Calculated properties

Compound & Space group & Functional & Remark & Result \\
\hline
Ir1 Si1 Y1 & No. 62 & DFT (r2SCAN) & - & unit-cell volume (Z = 4) 214.9 Å³ \\
cesium hexafluorovanadate(V) & No. 148 & r2SCAN+rVV10 & - & unit cell volume (hexagonal axes) 385.7 Å³; number of atoms in the cell 24 \\
PbSb2O6 & P-31m & DFT (r2SCAN) & - & conventional cell volume (Z = 1) 132.9 Å³ \\
Ag2 Mg1 Pd5 & No. 139 & DFT (r2SCAN) & - & volume of the unit cell (16 atoms) 249.5 Å³; volume per atom 15.59 Å³ \\
Mo2 Pt1 W1 & No. 131 & MACE-MPA-0 (machine-learned potential) & - & cell volume (Z = 2) 125.4 Å³ \\
Rh2 Sn1 V1 & No. 139 & BLYP & - & unit cell volume (Z = 2) 129.6 Å³ \\
ilmenite-type cadmium titanium oxide & - & DFT (r2SCAN) & - & unit cell volume (hexagonal axes) 354.3 Å³; number of formula units Z 6 \\
barium pernitride & No. 15 & r2SCAN+D3 & - & volume of the conventional unit cell (12 atoms) 218.4 Å³ \\
Fe4CuNi2 & R-3m & DFT (PBE) & - & conventional cell volume (hexagonal axes) 247.7 Å³; number of atoms in the cell 21 \\
Sc3As2S & P-3m1 & SevenNet-l3i5 (machine-learned potential) & - & unit cell volume (6 atoms) 119.2 Å³ \\
half-Heusler TiNiGe & No. 216 & DFT (PBEsol) & - & volume of the unit cell (12 atoms) 174.8 Å³ \\
F7 Mn1 Pa1 & No. 74 & r2SCAN+U & - & unit cell volume 711.4 Å³; number of formula units Z 4 \\
In1 Mn1 Zr2 & No. 123 & vdW-DF2 & - & cell volume (4 atoms) 82.79 Å³ \\
Cs2SrCdCl6 & Fm-3m & DFT (r2SCAN) & - & unit cell volume (Z = 4) 1299 Å³; volume per atom 32.47 Å³ \\
Mn2Ni4CdGa & R-3m & DFT (PBEsol) & - & volume of the unit cell (hexagonal axes) 297.0 Å³; number of atoms in the cell 24 \\
O8 V2 W1 & No. 59 & r2SCAN+U & - & cell volume V (22 atoms) 284.9 Å³ \\
O16 Sr1 Ta4 V2 & No. 38 & PBE+U & - & unit-cell volume 579.6 Å³; number of atoms in the cell 46; volume per atom 12.60 Å³ \\
GeSb2Se2Te2 & Imm2 & DFT (PBEsol) & - & unit cell volume 399.5 Å³; number of atoms in the cell 14; volume per atom 28.54 Å³ \\
Ni3Ag2Cu3Al4 & P3m1 & MACE-MPA-0 (machine-learned potential) & - & conventional cell volume 160.8 Å³; number of formula units Z 1 \\
PbSb2S4 & R-3m & rev-vdW-DF2 & - & unit cell volume (hexagonal axes, Z = 3) 533.3 Å³ \\
Ni1 S5 Sb2 Zn1 & No. 8 & r2SCAN+rVV10 & - & unit-cell volume 792.7 Å³; number of atoms in the cell 36; volume per atom 22.02 Å³ \\
MgZnAs2 & P212121 & DFT (r2SCAN) & - & unit cell volume 332.6 Å³; number of formula units Z 4 \\
Co1 Fe5 & No. 38 & MEAM (force field) & - & unit cell volume 139.9 Å³; number of atoms in the cell 12 \\
In2 O6 Sn3 & No. 139 & SevenNet-l3i5 (machine-learned potential) & doubtful: it relaxed to a cell whose proportions differ from the given one's by over 8% & unit cell volume (22 atoms) 342.5 Å³; volume per atom 15.57 Å³ \\
C16 Ta8 W1 Zr7 & No. 2 & DFT (r2SCAN) & - & unit cell volume (32 atoms) 377.9 Å³; volume per atom 11.81 Å³ \\
AlB3N3P & R3m & DFT (PBEsol) & - & conventional cell volume (hexagonal axes, Z = 3) 203.1 Å³ \\
Cl4 I2 K2 Te1 & No. 139 & vdW-DF3-opt2 & - & cell volume V 594.2 Å³; number of formula units Z 2; volume per atom 33.01 Å³ \\
Ni1 Pt1 Si2 & No. 31 & MACE-MPA-0 (machine-learned potential) & - & unit cell volume 110.4 Å³; number of atoms in the cell 8 \\
Ga1 In1 N2 & No. 115 & PET-MAD-S 1.6 (machine-learned potential) & - & volume of the conventional unit cell 53.45 Å³; number of formula units Z 1; volume per atom 13.36 Å³ \\
hexagonal dinickel silicide & - & DFT-LDA & - & unit-cell volume (Z = 2) 61.81 Å³ \\
Ge1 Si2 Sn3 & No. 44 & DFT-LDA & - & volume of the unit cell 314.9 Å³; number of atoms in the cell 12; volume per atom 26.24 Å³ \\
As1 Zr2 & No. 139 & r2SCAN+rVV10 & - & conventional cell volume (Z = 4) 234.6 Å³; volume per atom 19.55 Å³ \\